Simulation summary

When Hg3Te2Se (Imm2) is calculated with Boltzmann equation in r2SCAN, the mean width of the phonons, as a share of their frequency, at 300 K by the Boltzmann equation in r2SCAN is 10.29 %. We ran Boltzmann equation in r2SCAN+rVV10 on rhombohedral Pb4SeS3 (No. 166) and found that its mean width of the phonons, as a share of their frequency, at 300 K by the Boltzmann equation in r2SCAN is 9.66 %. When orthorhombic MnGe3O8 (No. 65) (temperature: 300) is calculated with Boltzmann equation in r2SCAN, the mean width of the phonons, as a share of their frequency, at 300 K by the Boltzmann equation in r2SCAN is 0.84 % and the share of the lattice thermal conductivity that is tunnelling between modes at 300 K by the Boltzmann equation in r2SCAN is 1.30 %. We ran Boltzmann equation in r2SCAN on hexagonal Ba3SrNb2O9 (No. 176) and found that its mean width of the phonons, as a share of their frequency, at 300 K by the Boltzmann equation in r2SCAN is 9.67 %.